Computed values

According to r²SCAN+rVV10, Ra3SrTe4 (Cmmm) has a mean Bader basin volume (Ra) of 34.2 Å³, a mean Bader basin volume (Sr) of 22.3 Å³ and a mean Bader basin volume (Te) of 57.7 Å³.

At the r2SCAN meta-GGA level, Sr2MnPt3As4 (P-4m2, #115) shows a mean Bader basin volume (Sr) of 18.0 Å³, a mean Bader basin volume (Mn) of 14.0 Å³, a mean Bader basin volume (Pt) of 23.4 Å³ and a mean Bader basin volume (As) of 20.3 Å³.

At the r²SCAN+U level, CrV2O4 (I41/a) shows a mean Bader basin volume (Cr) of 10.9 Å³, a mean Bader basin volume (V) of 8.0 Å³ and a mean Bader basin volume (O) of 11.9 Å³.

According to r2SCAN meta-GGA, Li3Cu4SnO8 (C2/m, #12) has a mean Bader basin volume (Li) of 3.1 Å³, a mean Bader basin volume (Cu) of 9.2 Å³, a mean Bader basin volume (Sn) of 9.4 Å³ and a mean Bader basin volume (O) of 12.5 Å³.

At the r²SCAN+rVV10 level, C8H7KO2S (P21/c, #14) shows a mean Bader basin volume (K) of 20.3 Å³, a mean Bader basin volume (H) of 6.3 Å³, a mean Bader basin volume (C) of 9.9 Å³, a mean Bader basin volume (O) of 15.7 Å³ and a mean Bader basin volume (S) of 32.4 Å³.

According to r2SCAN meta-GGA, Au3Sb2 (Ibam) has a mean Bader basin volume (Au) of 22.4 Å³ and a mean Bader basin volume (Sb) of 22.8 Å³.

At the r2SCAN meta-GGA level, PdPt5Ga2 (Pbam, #55) shows a mean Bader basin volume (Pd) of 14.5 Å³, a mean Bader basin volume (Pt) of 16.7 Å³ and a mean Bader basin volume (Ga) of 10.5 Å³.

According to r2SCAN meta-GGA, Sc2Rh5Ir (Pbam, #55) has a mean Bader basin volume (Sc) of 9.1 Å³, a mean Bader basin volume (Rh) of 16.4 Å³ and a mean Bader basin volume (Ir) of 18.3 Å³.

At the r²SCAN+U+rVV10 level, Rb3MnIn3Br8 (R-3m, #166) shows a mean Bader basin volume (Rb) of 28.7 Å³, a mean Bader basin volume (Mn) of 12.8 Å³, a mean Bader basin volume (In) of 32.7 Å³ and a mean Bader basin volume (Br) of 40.7 Å³.

At the r2SCAN meta-GGA level, Mn2Ni2IrPtAl2 (P-4m2, #115) shows a mean Bader basin volume (Mn) of 10.1 Å³, a mean Bader basin volume (Ni) of 13.6 Å³, a mean Bader basin volume (Ir) of 24.3 Å³, a mean Bader basin volume (Pt) of 23.5 Å³ and a mean Bader basin volume (Al) of 5.5 Å³.

At the r2SCAN meta-GGA level, Rb3KMg2H8 (P-3m1) shows a mean Bader basin volume (Rb) of 30.9 Å³, a mean Bader basin volume (K) of 21.2 Å³, a mean Bader basin volume (Mg) of 7.3 Å³ and a mean Bader basin volume (H) of 19.5 Å³.

At the r2SCAN meta-GGA level, Sc8O3N5 (R-3m, #166) shows a mean Bader basin volume (Sc) of 8.9 Å³, a mean Bader basin volume (O) of 12.7 Å³ and a mean Bader basin volume (N) of 13.9 Å³.

At the r2SCAN meta-GGA level, BaGa2GeO6 (C2/c, #15) shows a mean Bader basin volume (Ba) of 24.3 Å³, a mean Bader basin volume (Ga) of 9.9 Å³, a mean Bader basin volume (Ge) of 7.9 Å³ and a mean Bader basin volume (O) of 16.8 Å³.

According to r2SCAN meta-GGA, RuAuAl2 (Cmmm, #65) has a mean Bader basin volume (Ru) of 22.7 Å³, a mean Bader basin volume (Au) of 23.4 Å³ and a mean Bader basin volume (Al) of 5.8 Å³.

At the r2SCAN meta-GGA level, Ni3RhIr2 (Fddd, #70) shows a mean Bader basin volume (Ni) of 9.8 Å³, a mean Bader basin volume (Rh) of 13.6 Å³ and a mean Bader basin volume (Ir) of 15.4 Å³.

According to r²SCAN+U, GdCrO4 (I4122, #98) has a mean Bader basin volume (Gd) of 13.9 Å³, a mean Bader basin volume (Cr) of 7.6 Å³ and a mean Bader basin volume (O) of 15.0 Å³.

According to r2SCAN meta-GGA, HgCd2O3 (R-3m) has a mean Bader basin volume (Hg) of 23.0 Å³, a mean Bader basin volume (Cd) of 14.2 Å³ and a mean Bader basin volume (O) of 13.1 Å³.

At the r2SCAN meta-GGA level, V4IrGaC2 (P-6m2) shows a mean Bader basin volume (V) of 8.9 Å³, a mean Bader basin volume (Ir) of 19.2 Å³, a mean Bader basin volume (Ga) of 17.4 Å³ and a mean Bader basin volume (C) of 10.2 Å³.

At the r2SCAN meta-GGA level, AgIn2Ga2 (Ibam, #72) shows a mean Bader basin volume (Ag) of 20.0 Å³, a mean Bader basin volume (In) of 24.2 Å³ and a mean Bader basin volume (Ga) of 21.1 Å³.

At the r2SCAN meta-GGA level, MgZn2Ga2 (I4/mmm, #139) shows a mean Bader basin volume (Mg) of 7.6 Å³, a mean Bader basin volume (Zn) of 21.1 Å³ and a mean Bader basin volume (Ga) of 18.4 Å³.

According to r²SCAN+U, monoclinic CeTaO4 (P21/c) has a mean Bader basin volume (Ce) of 17.5 Å³, a mean Bader basin volume (Ta) of 9.1 Å³ and a mean Bader basin volume (O) of 13.6 Å³.

According to r²SCAN+rVV10, AgCd3Br8 (C2/m, #12) has a mean Bader basin volume (Ag) of 17.7 Å³, a mean Bader basin volume (Cd) of 16.8 Å³ and a mean Bader basin volume (Br) of 33.8 Å³.

According to r2SCAN meta-GGA, CaAg6Al6 (Immm, #71) has a mean Bader basin volume (Ca) of 13.6 Å³, a mean Bader basin volume (Ag) of 22.6 Å³ and a mean Bader basin volume (Al) of 13.2 Å³.

According to r2SCAN meta-GGA, Sc2Ru5AlB2 (P4/mbm, #127) has a mean Bader basin volume (Sc) of 9.7 Å³, a mean Bader basin volume (Ru) of 17.9 Å³, a mean Bader basin volume (Al) of 6.2 Å³ and a mean Bader basin volume (B) of 7.7 Å³.